Computed values

compound & space group & theory & energy above hull [meV/atom] & states at Fermi level [per eV per atom] & unenhanced Sommerfeld coefficient [mJ/(mol K²)] & density [g/cm³] \\
\hline
PrMo6Se8 & R-3 & DFT (r2SCAN) & 0.0 & 0.56 & 19.7 & 7.06 \\